Simulation summary

Within PET-OMat (a learned potential that was trained on PBE), at its own relaxed structure and not DFT's, HfAu [P4/nmm] is found to have a unit cell volume of 78.24 Å³ and a number of atoms in the cell of 4.